[r2SCAN] CuSbTe (P213): interband part of Im ε(ω) at a photon energy of 0.5 eV = 104, interband part of Im ε(ω) at a photon energy of 0.75 eV = 65, interband part of Im ε(ω) at a photon energy of 1 eV = 43, interband part of Im ε(ω) at a photon energy of 1.25 eV = 33, interband part of Im ε(ω) at a photon energy of 1.5 eV = 28, interband part of Im ε(ω) at a photon energy of 2 eV = 24
[r2SCAN] YOsB4 (Pbam): real relative permittivity (n² − k²) at 633 nm = 9.6, Im(ε) at 633 nm = 11
[r2SCAN] Fe6Ga (R-3m), (11-20) surface: vacuum work function = 4.73 eV
[r2SCAN] LaCe2Pd4Si4 (Immm): plasma frequency ωp = 3.00 eV, rms Fermi velocity ⟨v_F²⟩^(1/2) = 3.12 ×10⁵ m/s, ρ·λ = 19.0 ×10⁻¹⁶ Ω m², minimum plasma energy ħω_p = 1.96 eV, maximum Drude plasma frequency = 3.54 eV, ρλ product along the best axis = 13.0 ×10⁻¹⁶ Ω m²